DFT results

Compound	Space group	Case	Functional	Remark	Result
TmPt2Cu	#123	-	r²SCAN	-	incompressibility 169 GPa
Ti2AlSb3	#115	-	HISS	-	DOS within ~0.2 eV of EF 0.352 states/eV per atom
θ-Al2O3	-	vacancy-mediated F diffusion on the O sublattice, q = +3	HSE06	The guest and the vacancy have formal charges of one sign, so they may repel, and be kept together only by the definition	Em along [0 1 0] 1.89 eV; highest transition state energy for dopant hopping 1.94 eV
LaPuN2I	#11	-	r²SCAN	-	Pu spin moment magnitude (with SOC) 3.32 μB
PrCu2Sn2	#129	-	r²SCAN	4f levels left out	computed band gap with SOC 0.00 eV
LiTlMoCl6	C2	-	r2SCAN+U+rVV10	-	convex hull distance ΔE_hull 65 meV per atom; crystal density 3.57 g/cm³; formation energy with SOC -1.290 eV per atom
Li8TlPb2BiO12	#3	-	r²SCAN	-	E_form -1.55 eV per atom
ScHfSi2	#38	(111) face	r²SCAN	-	surface energy γ 1.49 J m⁻²
RuRh2IrGa4	#166	-	r²SCAN	-	modulus of rigidity (G) 97.6 GPa; Young's modulus of elasticity 256 GPa; Poisson's ratio 0.31; crystal density 11.9 g/cm³; B 226 GPa; A^U 0.02
MgHf2S4	Fd-3m	-	r²SCAN	-	magnetic moment 0.00 μ_B/atom
La4GeBi	#15	-	r²SCAN	-	n(Ge 4p) per atom summed over filled states 2.7; occupied Ge 4p band center relative to the Fermi level -2.02 eV; n(Bi 6s) per atom summed over filled states 1.6; occupied Bi 6s band center relative to the Fermi level -10.92 eV; n(Bi 6p) per atom summed over filled states 3.6; occupied Bi 6p band center relative to the Fermi level -2.58 eV
Rh4Zn3Sb	#139	-	r²SCAN	-	root-mean-square band velocity at EF 8.28 10⁵ m/s; Drude plasma frequency for E ∥ a 4.60 eV; plasma frequency along the b axis 4.60 eV; c-axis plasma energy ħω_p 4.60 eV
stack of two Cu2Cl(OH)3 monolayers	-	-	r2SCAN+rVV10	-	work of separation 0.694 J m⁻²; interlayer shear force constant per unit area 39.9 GPa/nm; vertical distance between the layers' facing surface atoms 1.49 Å
CsK2InCl6	R3	+2% biaxial strain in the (0001) plane	PBEsol	-	static dielectric constant κ 6.4
Cu2CdSiSeS3	#31	-	r²SCAN	-	incompressibility 77 GPa
CuPtPS2	#36	electron carriers	r2SCAN+SOC	The undoped crystal's own electrons and holes change the coefficient by 10 μV/K or more up to 10¹⁹ per cm³ at 300 K, up to 10²⁰ at 600 K and up to 10²⁰ at 900 K, and the second set's often at heavier doping and lower temperature too. Those values hang on the gap, and on giving electrons and holes the same relaxation time. r2SCAN usually makes a gap too narrow. HSE06 gives these bands a gap of 0.71 eV	peak relaxation-time-normalized power factor at 300 K 19 ×10¹⁰ W/(m K² s); peak relaxation-time-normalized power factor at 600 K 50 ×10¹⁰ W/(m K² s); peak relaxation-time-normalized power factor at 900 K 71 ×10¹⁰ W/(m K² s)